{"compound": "HgZnSn2As4", "space_group": "I-4", "system": "temperature: 300, mass of: Hg, mass: 112.4", "method": "Boltzmann equation in r2SCAN+rVV10, with Hg's mass set to 112.4", "average frequency-normalised phonon broadening at room temperature from Boltzmann transport in r2SCAN with a modified mass for one element [%]": 1.80, "wave-like tunneling fraction of the lattice thermal conductivity at room temperature from the Boltzmann transport equation in r2SCAN with the mass of one element altered [%]": 1.83, "four-phonon scattering fraction for heat-carrying modes at room temperature from the Boltzmann transport equation with r2SCAN and an altered atomic mass for one element [%]": 23.6, "phonon mean free path at 50% cumulative lattice thermal conductivity at room temperature (BTE, r2SCAN, one element's mass changed) [nm]": 175.5}
{"compound": "LiBa2AlGe2", "space_group": "Ibam", "system": "temperature: 300, mass of: Ba, mass: 39.1", "method": "Boltzmann equation in r2SCAN+rVV10, with Ba's mass set to 39.1", "average frequency-normalised phonon broadening at room temperature from Boltzmann transport in r2SCAN with a modified mass for one element [%]": 1.40, "wave-like tunneling fraction of the lattice thermal conductivity at room temperature from the Boltzmann transport equation in r2SCAN with the mass of one element altered [%]": 4.00, "four-phonon scattering fraction for heat-carrying modes at room temperature from the Boltzmann transport equation with r2SCAN and an altered atomic mass for one element [%]": 6.0, "phonon mean free path at 50% cumulative lattice thermal conductivity at room temperature (BTE, r2SCAN, one element's mass changed) [nm]": 26.6}